{"formula": "tetragonal barium peroxide", "case": "carriers: holes", "xc": "PBEsol, with the gap widened to HSE06's", "high-frequency dielectric constant with the band gap corrected to the HSE06 value": 3.2, "static dielectric constant with the band gap corrected to the HSE06 value": 18.7}
{"formula": "BiSmO3", "sg": "R-3", "case": "carriers: electrons", "xc": "PBEsol, with the gap widened to HSE06's", "remark": "4f levels left out", "high-frequency dielectric constant with the band gap corrected to the HSE06 value": 4.6, "static dielectric constant with the band gap corrected to the HSE06 value": 22.6}
{"formula": "InAlTe3", "sg": "Cc", "xc": "PBEsol, with the gap widened to HSE06's", "high-frequency dielectric constant with the band gap corrected to the HSE06 value": 7.8, "static dielectric constant with the band gap corrected to the HSE06 value": 11.3}
{"formula": "SnInAgS4", "sg": "Imma", "xc": "PBEsol, with the gap widened to HSE06's", "high-frequency dielectric constant with the band gap corrected to the HSE06 value": 7.5, "static dielectric constant with the band gap corrected to the HSE06 value": 13.3}
{"formula": "HoNaTe2", "sg": "R-3m", "case": "carriers: electrons", "xc": "PBEsol, with the gap widened to HSE06's", "remark": "4f levels left out", "high-frequency dielectric constant with the band gap corrected to the HSE06 value": 7.2, "static dielectric constant with the band gap corrected to the HSE06 value": 18.2}
{"formula": "ZrCuSiAs-type LaZnAsO", "sg": "P4/nmm", "xc": "PBEsol, with the gap widened to HSE06's", "high-frequency dielectric constant with the band gap corrected to the HSE06 value": 8.9, "static dielectric constant with the band gap corrected to the HSE06 value": 26.4}